compound	symmetry	case	method	shear sound speed (polycrystalline) [km s⁻¹]	elastic Debye temperature θD [K]
TiLu3N4	Pm-3m, no. 221	-	PET-OMAD-S (machine-learned potential)	3.861	555.5
Cs3NaI4	Pm-3m	-	PBEsol	1.129	100.8
RuOsAl2	P4/mmm	-	PET-OMAD-S (machine-learned potential)	3.113	436.9
rhombohedral Al4C3	R-3m	+0.8% uniaxial strain along [0001]	PBEsol	6.181	900.5
Li8Se3S	Pm-3m	-	PBE	3.277	414.7
Be2SeS	P-4m2	-	PBEsol	4.146	547.8
Hf3TaC4	Pm-3m	-	PBEsol	3.995	575.9
Os2RuTi3	P-3m1, no. 164	-	PET-OMAD-S (machine-learned potential)	3.066	419.4